- AgCd2InSe4 in I-42m, holes: r2SCAN+SOC (remark: The undoped crystal's own electrons and holes change the coefficient by 10 μV/K or more up to 10¹⁹ per cm³ at 900 K, and the second set's often at heavier doping and lower temperature too. Those values hang on the gap, and on giving electrons and holes the same relaxation time. r2SCAN usually makes a gap too narrow. HSE06 gives these bands a gap of 1.13 eV) maximum PF/τ at 300 K with a Seebeck coefficient of at least 100 μV/K in magnitude 7.2 ×10¹⁰ W/(m K² s)
- Ba2TiSnO6 in Fm-3m, n-type carriers: r2SCAN+SOC peak relaxation-time-normalized power factor at 300 K 31 ×10¹⁰ W/(m K² s), peak relaxation-time-normalized power factor at 600 K 43 ×10¹⁰ W/(m K² s), peak relaxation-time-normalized power factor at 900 K 46 ×10¹⁰ W/(m K² s)